Simulation summary

## rhombohedral Sr2Ca(BO3)2 (space group R-3m)
DFT (r2SCAN) results
shortest B–O bond length: 1.38 Å
shortest Ca–O bond length: 2.29 Å
shortest Sr–O bond length: 2.70 Å

## monoclinic Ra2MoO3F4 (space group Cc)
DFT (r2SCAN) results
shortest Mo–O bond length: 1.73 Å
shortest Mo–F bond length: 2.07 Å
shortest Ra–F bond length: 2.67 Å

## delta-Ga
DFT (r2SCAN) results
shortest Ga–Ga distance: 2.57 Å

## VMo7 (space group R-3m)
DFT (r2SCAN) results
shortest V–Mo bond length: 2.69 Å

## Sc2MgGeC (space group P4/mmm)
DFT (r2SCAN) results
shortest Mg–C bond length: 2.12 Å
shortest Sc–C bond length: 2.23 Å
shortest Sc–Ge bond length: 3.08 Å

## orthorhombic Sr2Pt8P (space group Amm2)
DFT (r2SCAN) results
shortest Pt–P bond length: 2.22 Å
shortest Pt–Pt distance: 2.67 Å
shortest Sr–Pt bond length: 3.06 Å

## Na6HgO4 (space group P63mc)
DFT (r2SCAN) results
shortest Hg–O bond length: 2.18 Å
shortest Na–O bond length: 2.24 Å

## rhombohedral SrCo(SO4)2 (space group R-3)
r2SCAN+U results
shortest S–O bond length: 1.48 Å
shortest Co–O bond length: 2.10 Å
shortest Sr–O bond length: 2.79 Å

## ZnSn4 (space group I4/mmm)
DFT (r2SCAN) results
shortest Zn–Sn bond length: 2.87 Å

## tetragonal LiCuInF6 (space group P42nm)
r2SCAN+U results
shortest Cu–F bond length: 1.92 Å
shortest Li–F bond length: 1.97 Å
shortest In–F bond length: 2.04 Å

## cubic KTaO3 (space group Pm-3m)
DFT (r2SCAN) results
shortest Ta–O bond length: 2.00 Å
shortest K–O bond length: 2.82 Å

## CeCm3(PO4)4 (space group Cm)
r2SCAN+U results
shortest P–O bond length: 1.54 Å
d_NN(Cm–O): 2.40 Å
shortest Ce–O bond length: 2.42 Å